Bi3O4F [R-3m]; r²SCAN; volume of the conventional unit cell (hexagonal axes, 24 atoms): 377.3 Å³; volume per atom: 15.72 Å³
Na3FeTe2O9 [C2/m]; r2SCAN+U; unit cell volume: 346.2 Å³; number of atoms in the cell: 30
CaYZnSbO6 [Pc]; r2SCAN+rVV10; unit cell volume (Z = 2): 235.6 Å³; volume per atom: 11.78 Å³
In2AlSbAs2 [Cm]; TPSS; cell volume (12 atoms): 348.3 Å³
MgB2C2 [P-3m1]; r²SCAN; unit cell volume (Z = 1): 36.85 Å³; volume per atom: 7.370 Å³
strontium hafnium zirconium oxide Sr2HfZrO6 [P21/c]; GGA-PBE; unit-cell volume: 280.8 Å³; number of formula units Z: 2
hafnon (hafnium silicate); GGA-PBEsol; cell volume V (24 atoms): 258.5 Å³
monoclinic CuF2 [P21/c]; BEEF-vdW; cell volume: 77.28 Å³; number of formula units Z: 2; volume per atom: 12.88 Å³
bismuth titanium oxide BiTiO3 [R-3c]; GGA-PBEsol; cell volume (hexagonal axes, Z = 6): 356.9 Å³
AlRhF6 [R-3]; r²SCAN; conventional cell volume (hexagonal axes): 266.6 Å³; number of formula units Z: 3; volume per atom: 11.11 Å³
zirconium gallium nitride Zr2GaN [P63/mmc]; r²SCAN; volume of the conventional unit cell (8 atoms): 128.9 Å³
europium zinc chloride EuZnCl4 [Pnna]; PBE+U; conventional cell volume (Z = 4): 646.1 Å³
Ga4Al3In3P4Sb6 [Cm]; GGA-PBEsol; unit-cell volume: 1069 Å³; number of formula units Z: 2
Mg5Hg3 intermetallic [P63/mcm]; r2SCAN+rVV10; unit cell volume: 338.1 Å³; number of atoms in the cell: 16
NbWSSe3 [P3m1]; GFN1-xTB (tight binding); unit cell volume (Z = 1): 107.0 Å³
Cu2CdSnBi2 [P-4m2]; r²SCAN; unit-cell volume (6 atoms): 140.7 Å³; volume per atom: 23.45 Å³
fluorite-type PtIn2; GGA-PBE; cell volume (12 atoms): 270.2 Å³
Ag2O3 (silver(III) oxide) [Fdd2]; GGA-PBEsol; unit cell volume: 493.1 Å³; number of atoms in the cell: 40
hafnium molybdenum phosphide HfMoP [P-62m]; GGA-PBE; unit-cell volume: 141.6 Å³; number of atoms in the cell: 9
iron aluminum silicide Fe3Al3Si [R-3m]; GGA-PBEsol; unit cell volume (hexagonal axes, Z = 3): 260.0 Å³
Li4SrP2 [R-3m]; GGA-PBEsol; unit cell volume (hexagonal axes, Z = 3): 364.2 Å³
strontium gallium niobium oxide Sr2GaNbO6 [I4/m]; MS1; unit cell volume (20 atoms): 248.8 Å³; volume per atom: 12.44 Å³
InAsP2Se6 [P21]; HSE; volume of the conventional unit cell (20 atoms): 574.9 Å³; volume per atom: 28.74 Å³
Zr7W6O30 [P3]; BLYP; volume of the unit cell (Z = 1): 631.6 Å³
titanium rhodium chloride TiRhCl6 [C2]; PBE+D3(BJ); unit cell volume (Z = 2): 352.1 Å³
Tl3VS4 [I-43m]; OFR2; unit cell volume (16 atoms): 420.5 Å³; volume per atom: 26.28 Å³
InB3N4 [P-43m]; PET-OMat-S (machine-learned potential); cell volume (Z = 1): 65.33 Å³; volume per atom: 8.166 Å³
Ti5MoN6 [P-62m]; BEEF-vdW; unit cell volume: 119.0 Å³; number of formula units Z: 1; volume per atom: 9.916 Å³
Ta7Cr intermetallic [I4/mmm]; r²SCAN; cell volume V: 275.9 Å³; number of atoms in the cell: 16
BaInGe5 [Cmc21]; r2SCAN+rVV10; unit cell volume: 674.5 Å³; number of atoms in the cell: 28; volume per atom: 24.09 Å³
strontium rhodium silicide SrRh2Si2 [I4/mmm]; r²SCAN; unit cell volume: 179.8 Å³; number of atoms in the cell: 10
Sc8RuCu2 intermetallic [C2/m]; GGA-PBEsol; conventional cell volume (Z = 2): 430.4 Å³